Simulation summary

NaBiF6 (space group R-3)
functional: derived from HSE06, and from the study of self-trapping (r²SCAN, with the carrier's self-interaction removed), with any spin-orbit correction
calculated self-trapped electron level above the VBM (any SOC correction included in the gap): 3.33 eV